Calculated properties

| crystal | symmetry | method | result |
|---|---|---|---|
| YbOCl | R-3m | r2SCAN+rVV10 | calculated layer band gap 0.69 eV; calculated layer least direct gap within one spin 0.70 eV; calculated layer band gap with spin-orbit coupling 0.65 eV |
| GeS | Pmma | r2SCAN+rVV10 | calculated layer band gap 0.42 eV; calculated layer least direct gap 0.49 eV |
| Li2HfBr6 | P-31m | HSE06 hybrid DFT | calculated layer band gap 4.51 eV |
| MnH2C6O4S | C2/c | r2SCAN+rVV10 | calculated layer band gap 2.32 eV; calculated layer least direct gap 2.34 eV |
| YNpBr6 | C2 | r2SCAN+rVV10 | calculated layer band gap 1.87 eV; calculated layer least direct gap within one spin 1.91 eV; calculated layer band gap with spin-orbit coupling 1.70 eV |